DFT results

PBEsol with the coupling to phonons gives BaPd3Tl2 in P6mm a Sommerfeld coefficient γ of 4.75 mJ/(mol K²).

PBEsol with the coupling to phonons gives Zn2Al in P63/mmc a Sommerfeld coefficient γ of 2.60 mJ/(mol K²).

PBEsol with the coupling to phonons gives Pt5SnP in P4/mmm a Sommerfeld coefficient γ of 8.54 mJ/(mol K²).

PBEsol with the coupling to phonons predicts that CsCl-type ScIr has a Sommerfeld coefficient γ of 0.96 mJ/(mol K²).